Simulation summary

According to DFT-PBEsol, Mo2W4Nb3Ta3 in I4/mmm has a unit-cell volume (Z = 2) of 393.3 Å³.
At the DFT (LDA) level, In2PI in P-6m2 shows a volume of the conventional unit cell of 268.6 Å³ and a number of atoms in the cell of 8.
At the DFT-r2SCAN level, Ga2InLa2 in Immm shows a conventional cell volume of 263.0 Å³, a number of atoms in the cell of 10 and a volume per atom of 26.30 Å³.
At the RPBE level, B20 AlPt in P213 shows a cell volume of 120.9 Å³, a number of atoms in the cell of 8 and a volume per atom of 15.11 Å³.
According to DFT-HSE06, ZnMgSrBaN in Pmmm has a cell volume V (Z = 3) of 391.0 Å³ and a volume per atom of 26.07 Å³.
At the r2SCAN+D3(BJ) level, C2H4Se2 in Pna21 shows a unit cell volume (32 atoms) of 487.1 Å³ and a volume per atom of 15.22 Å³.
At the r2SCAN+U level, MnSiO3 in P21/c shows a conventional cell volume (Z = 8) of 460.4 Å³ and a volume per atom of 11.51 Å³.
At the PET-OMat-S (machine-learned potential) level, ordered MnCo2Sn0.75Si0.25 in R-3m shows a volume of the conventional unit cell (hexagonal axes) of 617.1 Å³ and a number of atoms in the cell of 48.
According to PW91, Zn6SSe5 in C2/m has a unit cell volume (24 atoms) of 458.2 Å³.
At the DFT-HSE06 level, AlTi2O5 in C2/m shows a unit cell volume (Z = 4) of 349.1 Å³.
According to r2SCAN+rVV10, CsK2BSe3 in Pmmn has a cell volume (14 atoms) of 485.7 Å³.
At the DFT-r2SCAN level, ZnGa6Sn2 in C2/m shows a unit cell volume of 390.2 Å³, a number of formula units Z of 2 and a volume per atom of 21.68 Å³.